DFT results

V3O5F [#31]
functional: r2SCAN+U and HSE06
electronic permittivity: 6.71
ionic permittivity: 16.3
refractive index: 2.59
birefringence: 0.159
reflectance below the gap: 0.196
electronic polarisability: 14.4 Å³ per formula unit

Zn2Pd3Zr3 [#193]
functional: r2SCAN meta-GGA
mean Bader basin volume (Zr): 16.1 Å³
mean Bader basin volume (Pd): 22.0 Å³
mean Bader basin volume (Zn): 13.7 Å³